First-principles data

Calculations on monoclinic CuCr₂(P₂O₇)₂ (P2₁/c) with r2SCAN+U yield a shear modulus of 55.3 GPa, a Young's modulus of 131 GPa, a Poisson ratio of 0.19, a density of 3.29 g/cm³, a hydrostatic bulk modulus of 67.6 GPa and a universal anisotropy index of 0.75.

With r2SCAN, we obtain for rhombohedral KTiS₂ (R-3m) a shear modulus of 38.6 GPa, a Young's modulus of 95.0 GPa, a Poisson ratio of 0.23, a density of 2.99 g/cm³, a hydrostatic bulk modulus of 58.9 GPa and a universal anisotropy index of 0.62.

With r2SCAN+rVV10, we obtain for triclinic C₂₂H₂₆Cd₂N₈O₁₈ (P-1) a shear modulus of 9.6 GPa, a Young's modulus of 25.3 GPa, a Poisson ratio of 0.32, a density of 2.04 g/cm³, a hydrostatic bulk modulus of 19.3 GPa and a universal anisotropy index of 3.6.

Calculations on trigonal Ca₂Au₆Sn (P-3m1) with r2SCAN yield a shear modulus of 15 GPa and a Young's modulus of 42 GPa.

Calculations on Ba7CuRu16O48 (Cm) with r2SCAN yield a shear modulus of 33 GPa and a Young's modulus of 88 GPa.

Calculations on tetragonal TaPd (P4/nmm) with r2SCAN yield a shear modulus of 78 GPa and a Young's modulus of 210 GPa.

Calculations on Sr2MgCu3Sn4 (P-4m2) with r2SCAN yield a shear modulus of 29.0 GPa, a Young's modulus of 74.7 GPa, a Poisson ratio of 0.29, a density of 6.16 g/cm³, a hydrostatic bulk modulus of 58.7 GPa and a universal anisotropy index of 0.23.

Calculations on Zr5BN4 (I4/m) with r2SCAN yield a shear modulus of 164 GPa, a Young's modulus of 401 GPa, a Poisson ratio of 0.22, a density of 6.93 g/cm³, a hydrostatic bulk modulus of 239 GPa and a universal anisotropy index of 0.08.

With r2SCAN+D4, we obtain for rhombohedral As₂Se₃ (R-3m) a shear modulus of 24 GPa and a Young's modulus of 60 GPa. When As2Se3 (amorphous) is measured, the shear modulus is 7 GPa (solid-like (unrelaxed) modulus of the glass). When As2Se3 (amorphous, glass) is measured, the Young's modulus is 18.3 GPa.

Calculations on cubic Ta₂MoOs (Fm-3m) with r2SCAN yield a shear modulus of 144 GPa and a Young's modulus of 369 GPa.

Calculations on orthorhombic LaHf₂F₁₁ (Ibam) with r2SCAN yield a shear modulus of 45.5 GPa, a Young's modulus of 116 GPa, a Poisson ratio of 0.28, a density of 5.37 g/cm³, a hydrostatic bulk modulus of 82.7 GPa and a universal anisotropy index of 0.63.

Calculations on orthorhombic V₂Mn₂Fe₂Si₅ (Ibam) with r2SCAN yield a shear modulus of 115 GPa and a Young's modulus of 280 GPa.

Calculations on C36 ScFe₂ with r2SCAN yield a shear modulus of 61.4 GPa, a Young's modulus of 156 GPa, a Poisson ratio of 0.27, a density of 5.96 g/cm³, a hydrostatic bulk modulus of 115 GPa and a universal anisotropy index of 0.10.

With r2SCAN, we obtain for MgScZrN3 (Cmcm) a shear modulus of 152 GPa and a Young's modulus of 364 GPa.

Calculations on Cr2C (P-31m) with r2SCAN yield a shear modulus of 123 GPa, a Young's modulus of 293 GPa, a Poisson ratio of 0.19, a density of 6.15 g/cm³, a hydrostatic bulk modulus of 157 GPa and a universal anisotropy index of 0.08.

Calculations on Sr2Pt4Ga3Al (P-4m2) with r2SCAN yield a shear modulus of 14.9 GPa, a Young's modulus of 42.5 GPa, a Poisson ratio of 0.43, a density of 10.1 g/cm³, a hydrostatic bulk modulus of 88.1 GPa and a universal anisotropy index of 27.